Computed values

MgFeVMo3O14 (space group P21) was studied in HSE06, where its max abs(m) in Fe atomic spheres equals 4.02 μ_B and its max abs(m) in O atomic spheres equals 0.10 μ_B.
In2ZrF6 (space group C2/m) was studied in r2SCAN+rVV10, where its ΔH_f equals -3.05 eV/atom.